DFT results

Within r2SCAN + spin-orbit coupling, electron transport in CaZn(CO3)2 (No. 148) is found to have a peak relaxation-time-normalized power factor at 300 K of 4.8 ×10¹⁰ W/(m K² s), a peak relaxation-time-normalized power factor at 600 K of 13 ×10¹⁰ W/(m K² s) and a peak relaxation-time-normalized power factor at 900 K of 22 ×10¹⁰ W/(m K² s).